Computed values

We ran r²SCAN on a F–Zr defect pair (F_O–Zr_La) in A-La₂O₃ and found that its lowest energy found relative to the nearest pair (charge +2, 4.79 Å apart) is 0.19 eV and its lowest energy found relative to the nearest pair (charge +2, 5.15 Å apart) is 0.19 eV.

We ran r²SCAN on a vacancy of O next to a vacancy of Ti in anatase TiO2 in I41/amd and found that its lowest energy found relative to the nearest pair (charge -2, 4.24 Å apart) is 1.16 eV and its lowest energy found relative to the nearest pair (charge -2, 4.27 Å apart) is 1.23 eV.